compound  space group  case  functional  remark  result  experiment
CaPtO₃  Cmcm  -  PBE0  -  clamped-ion dielectric permittivity ε(∞) 5.50; lowest optical phonon frequency ω_opt(Γ) 109 cm-1; max. Gamma-point phonon frequency (incl. LO/TO splitting) 733 cm-1  -
SrDy₂CuO₅  Pnma  -  r2SCAN+U  -  EFG Vzz (Sr) 7.67 ×10²¹ V/m²; asymmetry parameter η of the Sr EFG tensor 0.61; Sr NQCC (absolute value) 56.5 MHz; frequency of the uppermost Sr NQR line 9.13 MHz; EFG Vzz (Cu) -13.6 ×10²¹ V/m²; asymmetry parameter η of the Cu EFG tensor 0.02  -
Li₃AlN₂ (lithium aluminum nitride)  Ia3̄  Li monovacancy (V_Li)  r2SCAN with HSE06 band edges  further charges may be stable  ZPL (e⁻ capture at q = 0) 3.23 eV; lattice reorganization energy λ (e⁻ capture, initial q = 0) 0.56 eV; average vibrational quantum for electron capture by a centre of charge 0 75 meV; HR factor S, lower limit (e⁻ capture, charge state 0) 7.5; classical activation energy for non-radiative electron capture by a centre of charge 0 3.17 eV; PL peak position for radiative electron capture by the 0 charge state 2.67 eV  -
RbFe5Ti5F36  P2/m  -  r2SCAN+U  -  energy gain ΔE of the spin-spiral (SS) state vs. the lowest collinear state 2.5 meV per magnetic atom; canting angle from collinear alignment of the spin spiral's closest spins that rotate relative to each other 70 degrees  -
CaHf(BO₃)₂  R3̄  holes  HSE06+SOC  -  thermoelectric power at 300 K and a carrier density of 1e+18 cm⁻³ 699 uV/K; thermoelectric power at 300 K and a carrier density of 1e+19 cm⁻³ 501 uV/K; thermoelectric power at 300 K and a carrier density of 1e+20 cm⁻³ 307 uV/K; thermoelectric power at 300 K and a carrier density of 1e+21 cm⁻³ 139 uV/K  -
CsBeI₃  C2/m  -  r2SCAN+rVV10  -  E_above_hull 0.0 meV per atom; E_coh 2.95 eV per atom; mass density 4.39 g/cm³; heat of formation with spin-orbit effects included -1.130 eV per atom  -
Cs₂PoBr₄Cl₂  I4/mmm  -  r2SCAN+rVV10  -  E_above_hull 4 meV per atom; E_coh 2.84 eV per atom; mass density 4.56 g/cm³; heat of formation with spin-orbit effects included -1.394 eV per atom  -
BaB₂O₄ (BBO)  Pbcn  -  r²SCAN  -  distance between the nearest boron and oxygen atoms 1.33 Å; distance between the nearest barium and oxygen atoms 2.69 Å  -
Ba6ZrO8  Fm-3m  -  r²SCAN  -  electron Fröhlich parameter αe 3.08; polaronic binding energy of a conduction electron 173 meV; electron-polaron mass m_pol 1.3 m0; mean polar LO phonon energy 54 meV  -
Tl₃SbS₃  R3m  -  r²SCAN  -  electronic part of the relative permittivity at the r²SCAN level 9.13  -
MgCdHg2Se4  P3m1  P3m1 order with 30% unlike pairs  PBEsol  -  formation energy per atom -0.53 eV per atom  -
Li2AcAlO4  I-42m  -  HSE06  -  theoretical band gap 5.88 eV  -
ZnSiP₂ (zinc silicon phosphide)  Pna2₁  -  r²SCAN  -  εs 11.1  ZnSiP2 (I-42d): static permittivity = 11.2
Zr₂NiAl₂  C2/c  -  r²SCAN  -  electronic density of states at the Fermi level N(EF) 0.87 per eV per atom  -
TlPb₂NpO₈  Cmmm  -  r²SCAN  -  volume magnetization μ0M 0.082 T; spin polarization ratio at the Fermi level -12 %  -
MnInTiS₃  Cmcm  -  r²SCAN  -  theoretical band gap 0.00 eV  -
AgMnSnS₄  Imma  -  r²SCAN  -  square root of the a-axis mean-square displacement of Sn at 298 K 0.103 Å; root mean square displacement (RMSD) of Sn along the crystallographic b axis at 298 K 0.085 Å; root mean square atomic displacement (Sn, ∥ c, 298 K) 0.104 Å; square root of the a-axis mean-square displacement of S at 298 K 0.096 Å; root mean square displacement (RMSD) of S along the crystallographic b axis at 298 K 0.094 Å; root mean square atomic displacement (S, ∥ c, 298 K) 0.104 Å  -
HfTe₄Cl₆  P1̄  -  r2SCAN+SOC  -  spin-splitting energy ΔE (VB) 0.00 meV; VB spin-splitting coefficient α 0.00 eV Å; magnitude of the conduction-band spin splitting 0.00 meV; k-linear conduction-band spin-splitting coefficient 0.00 eV Å  -
K₂CdUTe₄  P2/m  -  HSE06  -  theoretical Eg^dir 1.62 eV  -
Mo₂Co₃Ga  P6₃/mmc  -  r²SCAN  -  dip position in the reflection spectrum 430 nm; reflectivity at the dip wavelength 55 %  -
BeSnPAs  Cc  -  PBEsol  -  bulk modulus K 72 GPa  -
SrAg₄Si₂  Cmmm  -  r²SCAN  metallic, and in good metals electrons carry most of the heat  B/G 2.29; longitudinal sound velocity vL 4.29 km/s; shear-wave speed cs 2.25 km/s; average sound speed v_avg 2.52 km/s; Debye temperature TD 279 K; κ_min 0.68 W m⁻¹ K⁻¹  -
Cd₂MgS₂Te  I4̄m2  -  SevenNet-l3i5 (machine-learned potential)  -  wavenumber of the lowest-lying optical phonon at the Brillouin zone centre (negative if imaginary) 38.24 cm-1  -
Sr₂SnRuO₆  Fm3̄m  -  r²SCAN  -  total magnetic moment per atom 0.00 μB per atom  -